{"formula": "In₂MoNi₉", "sg": "P4/mmm", "xc": "r2SCAN", "perceptual lightness L*": 84, "color coordinate a*": -1, "b*": 2, "CIELAB chroma C*": 2}
{"formula": "Al₂C₂Hf₃Ta", "sg": "P3m1", "xc": "r2SCAN", "perceptual lightness L*": 72, "color coordinate a*": 3, "b*": 0.00, "CIELAB chroma C*": 3}
{"formula": "Sn3Te", "sg": "P4/mmm", "xc": "r2SCAN+rVV10", "perceptual lightness L*": 91, "color coordinate a*": 0.00, "b*": -1, "CIELAB chroma C*": 1}
{"formula": "AgCaIn₃", "sg": "I4mm", "xc": "r2SCAN", "perceptual lightness L*": 83, "color coordinate a*": 2, "b*": -3, "CIELAB chroma C*": 4}
{"formula": "Ga₄Mg₂Zn₃", "sg": "Fmmm", "xc": "r2SCAN", "perceptual lightness L*": 94, "color coordinate a*": 1, "b*": -1, "CIELAB chroma C*": 1}
{"formula": "Ag6Au2Ga", "sg": "C2/m", "xc": "r2SCAN", "perceptual lightness L*": 89, "color coordinate a*": 1, "b*": 5, "CIELAB chroma C*": 5}
{"formula": "AlCuPdZr", "sg": "P3̄m1", "xc": "r2SCAN", "perceptual lightness L*": 74, "color coordinate a*": 1, "b*": -3, "CIELAB chroma C*": 3}
{"formula": "As₄Ba₃Pt₂", "sg": "C2/m", "xc": "r2SCAN+rVV10", "perceptual lightness L*": 70, "color coordinate a*": 3, "b*": 2, "CIELAB chroma C*": 3}
{"formula": "Pt6Zn8Ga", "sg": "R-3", "xc": "r2SCAN", "perceptual lightness L*": 80, "color coordinate a*": 5, "b*": -2, "CIELAB chroma C*": 5}
{"formula": "Au₃Ba₄Sn", "sg": "Pmm2", "xc": "r2SCAN", "perceptual lightness L*": 70, "color coordinate a*": 3, "b*": 6, "CIELAB chroma C*": 7}
{"formula": "Mg₃SnZn₂", "sg": "P4/mmm", "xc": "r2SCAN", "perceptual lightness L*": 89, "color coordinate a*": 3, "b*": -4, "CIELAB chroma C*": 5}
{"formula": "AuCa₂Ge₄Ir₃", "sg": "P4̄m2", "xc": "r2SCAN", "perceptual lightness L*": 79, "color coordinate a*": 7, "b*": 10, "CIELAB chroma C*": 13}
{"formula": "AuCHf₂", "sg": "Cmcm", "xc": "r2SCAN", "perceptual lightness L*": 74, "color coordinate a*": -3, "b*": 4, "CIELAB chroma C*": 5}
{"formula": "NiRhScZn", "sg": "F4̄3m", "xc": "r2SCAN", "perceptual lightness L*": 77, "color coordinate a*": 0.00, "b*": 9, "CIELAB chroma C*": 9}
{"formula": "Al₃Au₄Y₂Zn", "sg": "P4̄m2", "xc": "r2SCAN", "perceptual lightness L*": 78, "color coordinate a*": 8, "b*": 14, "CIELAB chroma C*": 16}
{"formula": "AlPd₆Zr", "sg": "P4/mmm", "xc": "r2SCAN", "perceptual lightness L*": 82, "color coordinate a*": -1, "b*": -3, "CIELAB chroma C*": 3}
{"formula": "AgGe₄Pd₃Sr₂", "sg": "P4̄m2", "xc": "r2SCAN", "perceptual lightness L*": 85, "color coordinate a*": -3, "b*": 15, "CIELAB chroma C*": 15}
{"formula": "AgRh₂Sn", "sg": "Fm3̄m", "xc": "r2SCAN", "perceptual lightness L*": 78, "color coordinate a*": 3, "b*": 8, "CIELAB chroma C*": 9}
{"formula": "SrGa3", "sg": "P63/mmc", "xc": "r2SCAN", "perceptual lightness L*": 82, "color coordinate a*": -2, "b*": 5, "CIELAB chroma C*": 5}
{"formula": "LaPdAu11", "sg": "C2/m", "xc": "r2SCAN", "perceptual lightness L*": 81, "color coordinate a*": 1, "b*": 6, "CIELAB chroma C*": 6}
{"formula": "CrB-type tantalum monoboride", "xc": "r2SCAN", "perceptual lightness L*": 78, "color coordinate a*": -1, "b*": 8, "CIELAB chroma C*": 8}
{"formula": "Cu₃HfSi₂", "sg": "C2/m", "xc": "r2SCAN", "perceptual lightness L*": 76, "color coordinate a*": 0.00, "b*": -1, "CIELAB chroma C*": 1}
{"formula": "PdPtYZn", "sg": "R3m", "xc": "r2SCAN", "perceptual lightness L*": 78, "color coordinate a*": 2, "b*": 4, "CIELAB chroma C*": 5}
{"formula": "Au₃Ca₂Ga₂", "sg": "C2/m", "xc": "r2SCAN", "perceptual lightness L*": 83, "color coordinate a*": -1, "b*": 3, "CIELAB chroma C*": 3}